Calculated properties

Au₆Sn₂Bi (C2/c) was studied in PBEsol, where its unit cell volume (Z = 4) equals 768.6 Å³.